Computed values

Q: What does r2SCAN+rVV10 give for MgP2O6 (P4_32_12)?
A: The net magnetic moment is 0.00 μB per formula unit.

Q: What does PBE+U give for MnReO5 (Pnma)?
A: The net magnetic moment is 0.00 μB/formula unit.

Task: estimate the r2SCAN result for Zr2TiO6 (P2_12_12_1).
Answer: magnetic moment 0.00 μB per formula unit

Q: What does r2SCAN give for LiGaAl2 (P4/mmm)?
A: The net moment is 0.00 μB/formula unit.

Task: estimate the r2SCAN result for TaMoBe4 (F-43m).
Answer: total magnetic moment 0.00 μB per formula unit

Task: estimate the PBEsol+SOC result for MnIrNiAl (Pmmm) (remark: another spin order may be lower).
Answer: magnetic moment 4.30 μB per formula unit

Q: What does r2SCAN+D4 give for B27-TiB?
A: The total magnetic moment per formula unit is 0.00 μB.

Q: What does PBE give for Ru2Co2PtAl5 (P4mm)?
A: The net magnetic moment is 0.3 μB per formula unit.

Task: estimate the r2SCANh result for WCd8Ge7P16 (I-4).
Answer: total magnetic moment 2.00 μB per formula unit

Q: What does r2SCAN give for mullite-type Bi2Ga4O9?
A: The total magnetic moment is 0.00 μB/formula unit.

Q: What does r2SCAN+rVV10 give for Ba3Fe2O5Te (P4/mmm) (remark: other calculations of this phase find no net moment)?
A: The net moment is 9.36 μB/formula unit.

Q: What does r2SCAN+rVV10 give for LuCI (P2_1/c)?
A: The magnetic moment per formula unit is 0.00 μB.